Computed values

DFT-PBEsol predicts that tetragonal AlGaP2 [I-42d] (under biaxial strain of -1.5% in the (001) plane) has a volume of 19.9 A^3/atom.
DFT-r2SCAN gives tetragonal Cr2MoV3 [P4/mmm] an antiferromagnetic-to-paramagnetic transition temperature of 851 K, a mean-field ordering temperature of 1380 K, a θCW of -2190 K, a total magnon bandwidth W_mag of 656 meV and a largest spin-wave velocity of 120 km s⁻¹.
DFT-r2SCAN predicts that a (1 0 0)-oriented surface of monoclinic Dy2O3 [C2/m] (terminated by half a layer of O, with DyO beneath) has an outward relaxation of surface O atoms relative to the slab center of -0.34 Å.
r2SCAN+U gives triclinic Fe7O18Ti5 [P1] a formation energy of -2.43 eV/atom.
rVV10 predicts that triclinic C12H10CuN12 [P-1] (under biaxial strain of +1.5% in the (001) plane) (remark: doubtful) has a direction-averaged hole mass mh (harmonic mean) of 3.601 m_e.
DFT-r2SCAN predicts that tetragonal NbSeTi2 [P4/nmm] has a formation energy of -0.64 eV/atom.
DFT-HSE06 predicts that orthorhombic SSn [Pnma] (-0.75% strain applied along the [010] axis) has a minimum optical phonon frequency ω_min at the Γ point (imaginary modes negative) of 38.14 cm^-1.
r2SCAN+rVV10 gives Rh (110) deposited on ZnSiN2 (010) a d_min (film–substrate) of 2.02 Å and an interface dipole of -0.41 eV.
DFT-r2SCAN predicts that orthorhombic LiN4Nb2Ta [Pmma] has a shear modulus of 199 GPa and a Young modulus of 481 GPa.
DFT-r2SCAN gives orthorhombic Al3HfSc2 [Imma] a Sc 3d orbital occupancy per atom of 1.9, a normalized first moment of the occupied Sc 3d projected density of states about EF of -1.65 eV, a Hf 5d orbital occupancy per atom of 3.2, a normalized first moment of the occupied Hf 5d projected density of states about EF of -1.97 eV, an Al 3p orbital occupancy per atom of 2.4 and a normalized first moment of the occupied Al 3p projected density of states about EF of -2.71 eV.
DFT-r2SCAN predicts that hexagonal Mg2O8W3 [P6_3mc] has a magnetic moment per atom of 0.00 μB per atom.
r2SCAN+rVV10 gives monoclinic C2H12F6N2Si [C2/c] a first-neighbor distance r(N–H) of 1.02 Å, a first-neighbor distance r(H–C) of 1.09 Å and a first-neighbor distance r(Si–F) of 1.68 Å.
DFT-r2SCAN gives orthorhombic Mg5Pt6Ta [Cmmm] an unscreened intraband plasma energy of 5.23 eV, a minimum principal-axis bare plasma energy ħω_p,min of 3.29 eV, a lowest bulk plasmon energy of 15.96 eV, a localized surface plasmon resonance quality factor −ε1/ε2 at 633 nm of 0.23, a solar-weighted absorptance of an optically thick sample of 36 % and a light transmittance τv of a 10 nm layer of 21 %.
DFT-r2SCAN gives cubic InPd3 [Pm-3m] a mean atoms-in-molecules (AIM) basin volume for Pd of 16.4 Å³ and a mean atoms-in-molecules (AIM) basin volume for In of 14.6 Å³.
optB86b-vdW gives trigonal Ge2PbSnTe6 [P312] a formation energy of -0.14 eV/atom.
r2SCAN+rVV10 gives amorphous Si66Mg26La8 oxide (remark: a learned potential made the glass) a ρ of 2.92 g/cm^3.
r2SCAN + SOC predicts that p-type conduction in rhombohedral Cu3SSe3Ta [R3m] has a highest power factor normalised by the relaxation time at 300 K of 13 ×10¹⁰ W/(m K² s), a highest power factor normalised by the relaxation time at 600 K of 36 ×10¹⁰ W/(m K² s) and a highest power factor normalised by the relaxation time at 900 K of 53 ×10¹⁰ W/(m K² s).
r2SCAN+rVV10 gives tetragonal Al2BiSb [P-4m2] a formation energy of -0.10 eV/atom.
r2SCAN + SOC gives p-type conduction in tetragonal CdMg2O4Zn [I-42m] a thermopower at 900 K for a doping level of 1e+18 cm⁻³ of 845 μV/K, a thermopower at 900 K for a doping level of 1e+19 cm⁻³ of 647 μV/K, a thermopower at 900 K for a doping level of 1e+20 cm⁻³ of 449 μV/K and a thermopower at 900 K for a doping level of 1e+21 cm⁻³ of 256 μV/K.
DFT-r2SCAN gives monoclinic BeO6PbSi2 [C2/c] an O 2p orbital occupancy per atom of 5.1 and a mean energy of the filled oxygen 2p states measured from the valence band edge of -3.03 eV.
DFT-r2SCAN predicts that B2 CoAl [Pm-3m] (remark: in its own antiferromagnetic order) has a magnetic moment per atom of 0.00 μB per atom.
DFT-r2SCAN predicts that NbRuZn4 [F-43m] has an ε″ (interband, 3 eV) of 27 and an ε″ (interband, 5 eV) of 6.4.
r2SCAN+rVV10 gives the (001) surface of Y6Bi2SbTe3 [C2/m] (ending in half a plane of Bi over Y) a vacuum work function of 3.62 eV.
DFT-r2SCAN gives 5H-AlCaSi [P-6m2] a maximum ρλ over the transport axes of 52.0 ×10⁻¹⁶ Ω m².
DFT-r2SCAN gives the (100) surface of Li3Ba2NbN4 [C2/c] (ending in Li over Ba) an outward relaxation of surface Li atoms relative to the slab center of -0.23 Å.
HSE06 + SOC gives p-type conduction in rhombohedral B2BaHfO6 [R-3c] a thermopower at 900 K for a doping level of 1e+18 cm⁻³ of 781 μV/K, a thermopower at 900 K for a doping level of 1e+19 cm⁻³ of 583 μV/K, a thermopower at 900 K for a doping level of 1e+20 cm⁻³ of 385 μV/K and a thermopower at 900 K for a doping level of 1e+21 cm⁻³ of 191 μV/K.
DFT-r2SCAN gives orthorhombic Rh2Sb2VY [Pmn2_1] a band gap Eg neglecting spin-orbit coupling (r2SCAN) of 0.49 eV.
PET-MAD-S 1.6 (machine-learned potential) gives orthorhombic AgGaZr2 [Pmm2] (remark: doubtful) a minimum optical phonon frequency ω_min at the Γ point (imaginary modes negative) of 15.89 cm^-1.
DFT-r2SCAN gives orthorhombic Ca3Cu2Ni [Pnma] an intraband plasma frequency of 2.28 eV, a root-mean-square Fermi velocity of 2.92 ×10⁵ m/s, a ρλ of 30.4 ×10⁻¹⁶ Ω m², a min. plasma freq. of 2.11 eV, a maximum plasma energy ħω_p of 2.58 eV and a product of resistivity and electron mean free path along the most favourable axis of 25.2 ×10⁻¹⁶ Ω m².
r2SCAN+U+rVV10 predicts that KCoVCl6 [C2] has a formation energy of -1.52 eV/atom.
r2SCAN + SOC predicts that p-type conduction in tetragonal Ag2GeMgO4 [I-4] (remark: The undoped crystal's own electrons and holes change the coefficient by 10 μV/K or more up to 10¹⁸ per cm³ at 600 K and up to 10²⁰ at 900 K, and the second set's often at heavier doping and lower temperature too. Those values, of which some even have their sign reversed, hang on the gap, and on giving electrons and holes the same relaxation time. r2SCAN usually makes a gap too narrow. HSE06 gives these bands a gap of 1.93 eV) has a highest power factor normalised by the relaxation time at 300 K of 23 ×10¹⁰ W/(m K² s), a highest power factor normalised by the relaxation time at 600 K of 27 ×10¹⁰ W/(m K² s) and a highest power factor normalised by the relaxation time at 900 K of 24 ×10¹⁰ W/(m K² s).
r2SCAN+U gives monoclinic Ca2O6PuRb3 [C2/m] an energy above hull (E_hull) of 0.0 meV/atom and a mass density of 5.47 g/cm^3.